First-principles data

[r2SCAN+rVV10] cesium thallium iodide (Cs3TlI4) in R-3m, No. 166: modulus of rigidity (G) = 5 GPa, modulus of elasticity = 13 GPa
[DFT (r2SCAN)] lanthanum oxide (La2O3) in P63mc, No. 186: modulus of rigidity (G) = 34 GPa, modulus of elasticity = 93 GPa